Formula; Space group; Theory; Result
La2CdCl8; C2/m; r2SCAN+rVV10; "effective mass of electrons at an angle of 6° to the crystallographic c axis 15 m₀; CB effective mass m_e* at 6° from the a* direction 46 m₀"
Os(0001)/1L-PtSe2; -; r2SCAN+rVV10; "rigid work of separation 1.73 J m-2; monolayer–substrate separation 2.36 Å; work function Φ of the contact 5.50 eV; change in E_vac after adding the 2D layer -0.423 eV"